DFT results

Formula  Symmetry  Functional  Result
ScNi4Cd  F-43m  r²SCAN  energy above hull (E_hull) 0.0 meV per atom; cohesion energy 4.30 eV atom⁻¹; electronic density of states at the Fermi level N(EF) 0.62 per eV per atom; γ_bare 8.82 mJ/(mol K²); density 8.23 g/cc
PdAu2In  Fm-3m  PBEsol+DMFT  coefficient of the T-linear term in the electronic heat capacity 3.016 mJ/(mol K²)